First-principles data

Within r²SCAN+rVV10 with HSE06 band edges, a tetragonal AuBr (001)/cubic AlP (110) heterostructure is found to have a valence band offset (film relative to the substrate) of 0.431 eV and a conduction band offset (film relative to the substrate) of 0.669 eV.
C2H4O2SSe (Pc) (-1% uniaxial strain along [010]) was studied in DD-PBE0, where its theoretical bandgap equals 6.00 eV.
Within HSE, Pb2CdTe3 (P-3m1, no. 164) is found to have an E_f of -0.44 eV per atom.
MnZn5 (Cmmm, no. 65) was studied in r²SCAN with spin–orbit coupling, where its magnetocrystalline anisotropy energy per unit volume equals 0.24 MJ/m³ and its E_MCA equals 0.12 meV per magnetic atom.
Within r²SCAN+rVV10, ZrI2 in bilayer form (remark: this method failed a lab check: normal stiffness) is found to have a normal stiffness per unit area of 41.0 GPa/nm.
Measurements on Be (P63/mmc) find a bulk modulus of 120 GPa (298 K). Within r²SCAN, beta-Be is found to have a bulk modulus B of 134 GPa.
Within TPSS, AgLa2Y (P4mm, no. 99) (using the MgLa2Y cell parameters) is found to have a theoretical bandgap of 0.00 eV.
glassy 42GeO2·31.8TiO2·13.6Al2O3·12.5SiO2 was studied in r²SCAN+rVV10 (remark: a learned potential made the glass), where its mass per unit volume equals 3.640 g/cm^3, its Young's modulus (Y) equals 87.046 GPa, its avg. CN of cations equals 4.610, its average nearest-neighbor bond length equals 1.809 Å and its energy of formation from the elements equals -2.608 eV per atom.
Hf3Ir (I-42m, no. 121) (compare: mixture) was studied in RPBE, where its volume calculated with the RPBE functional equals 20.81 Å³ per atom, its energy of formation E_f at the RPBE level equals -0.528 eV per atom and its maximum local magnetic moment (RPBE) equals 0.00 μB.
Within r²SCAN, the (0001) surface of CoNb4S8 (P6_3/mmc, no. 194) (outermost layer Co, subsurface 4 S) is found to have a workfunction of 4.00 eV.
Gd2AlGe2 (C2/c, no. 15) was studied in r²SCAN, where its ħω_p equals 3.34 eV, its root mean square (RMS) electron velocity on the Fermi surface equals 6.56 ×10⁵ m/s, its interconnect figure of merit ρλ equals 31.1 ×10⁻¹⁶ Ω m², its lowest plasma frequency ω_p equals 2.24 eV, its maximum plasma frequency equals 4.33 eV and its product of bulk resistivity and mean free path (ρ_0λ) along the optimal axis equals 20.6 ×10⁻¹⁶ Ω m².
Within r²SCAN+rVV10, TaNiS3 (P2_1/m, no. 11) is found to have a Ta quadrupolar coupling constant C_Q (absolute value) of 1299 MHz and a highest nuclear quadrupole resonance frequency of tantalum of 273 MHz.
Holes in BaYAgTe3 (Cmcm, no. 63) was studied in HSE06 with spin–orbit coupling, where its S at carrier concentration 1e+18 cm⁻³ and T = 900 K equals 560 μV/K, its S at carrier concentration 1e+19 cm⁻³ and T = 900 K equals 368 μV/K, its S at carrier concentration 1e+20 cm⁻³ and T = 900 K equals 194 μV/K and its S at carrier concentration 1e+21 cm⁻³ and T = 900 K equals 61 μV/K.
WRh (Pmma, no. 51) was studied in r²SCAN, where its G equals 153 GPa, its Young's modulus (Y) equals 395 GPa, its Poisson's ratio equals 0.29, its crystal density equals 16.3 g/cm^3, its K equals 313 GPa and its Ranganathan–Ostoja-Starzewski anisotropy index equals 0.21.
KAc2AlO5 (I4/mcm) was studied in r²SCAN, where its E_f equals -3.21 eV per atom.
Within r²SCAN, IrPt4Ni3 (I4/mmm, no. 139) is found to have a net magnetic moment μ of 0.47 μB per atom.
Within r²SCAN, NbV2Ru3 (P4/mmm, no. 123) is found to have an E_f of -0.33 eV per atom.
Sc2FeRh9 (P4/mmm) was studied in r²SCAN, where its shortest Fe–Rh bond length equals 2.65 Å, its closest Rh–Rh contact distance equals 2.65 Å and its shortest Sc–Rh bond length equals 2.72 Å.
Within r²SCAN+rVV10, hexagonal MoS2 (0001) with an orthorhombic TiGe2 (010) overlayer is found to have a closest atomic contact across the interface of 2.88 Å and an interface dipole (ID) of -0.0397 eV.
Within r²SCAN, CrMnAl2 (P4mm, no. 99) is found to have a free-carrier plasma energy without interband screening of 3.24 eV, a minimum Drude plasma frequency over polarization directions of 1.83 eV, a lowest plasmon energy of 18.07 eV, an opaque-surface solar absorptance α_sol of 46 %, a daylight transmittance of a 10 nm film of 21 % and a width of the hyperbolic region of 0.00 eV.
Within r²SCAN, Tb3Mn3Ga2Si (P-62m, no. 189) is found to have a maximum atomic-sphere spin moment excluding 4f moments of 3.90 μB.
The point defect Vac_O in SrGa2O4 (P2_1/c, no. 14) (4e site (0.45, 0.14, 0.47)) was studied in r²SCAN with HSE06 band edges (remark: further charges may be stable), where its zero-phonon line (ZPL) for hole capture at q = +1 equals 2.58 eV and its classical barrier ΔE_b for non-radiative hole capture in the +1 charge state equals 0.03 eV.
The 119Sn Mössbauer spectrum of Zn2Al2Sn (I4/mmm, no. 139) was studied in r²SCAN, where its chemical isomer shift of tin relative to SnO2 or CaSnO3 equals 2.84 mm/s and its Sn Mössbauer ΔE_Q equals -0.10 mm/s.
Within PET-MAD-S 1.6 (machine-learned potential), ZrTi2Si6 (C222, no. 21) is found to have a lowest optical phonon frequency at Γ (imaginary shown as negative) of 141.1 cm^-1.